DFT results

crystal  symmetry  functional  remark  magnetic moment per formula unit [μB]
HgBa$_2$MnO$_4$  P4/mmm  DFT (PBEsol)  another spin order may be lower  2.98
trirutile LiFe$_2$F$_6$  P4$_2$nm  r2SCAN+U  -  0.00
CdZnSb$_3$As  P2$_1$/c  r2SCAN meta-GGA  -  0.00
RbSrCl3  I4mm  r2SCAN+rVV10  -  0.00
CsRh$_4$P$_3$  P4/mmm  r2SCAN meta-GGA  -  0.00
CaZn$_4$Al$_8$  I4/mmm  DFT (PBE)  -  0.00
KCu$_6$Se$_5$  P-4m2  r2SCAN meta-GGA  -  0.00
Ba2Li2S5U  C2/m, No. 12  r2SCAN meta-GGA  -  0.00
Cs$_8$In$_6$Si$_7$O$_{26}$  Cm  r2SCANh  -  0.00
MnIrSn  F-43m  B3LYP  in its own antiferromagnetic order  0.00
TlLu(CO3)2  P21/m  PBE0  -  0.00
Ag2FeCuP2O8  P-4  LDA+U  another spin order may be lower  5.00
La$_2$MgNiO$_6$  C2/m  r2SCAN+U  -  0.00
Li$_6$SmOs  P4/nmm  r2SCAN meta-GGA  4f moments left out  0.00
CsAuS3  P21/m  DFT (PBEsol)  -  0.00
NaGeP  R3m  HSE06+D3  -  0.00
Ti$_2$SnN  P6$_3$/mmc  r2SCAN meta-GGA  -  0.00
BaPtIn$_2$  Cmcm  r2SCAN meta-GGA  -  0.00
BeHF  Aem2  r2SCAN+rVV10  -  0.00
Hf$_2$MnInPb$_2$  P4/mmm  r2SCAN meta-GGA  the magnetic order is undecided  0.00
arsenopyrite-type RuSbTe  -  r2SCAN+rVV10  -  0.00
AlZr$_3$N$_4$  Pm-3m  r2SCAN meta-GGA  -  0.00
KTaN$_2$  R-3m  r2SCAN meta-GGA  -  0.00
Au2IrWSe6  C2/m  r2SCAN+rVV10  -  0.00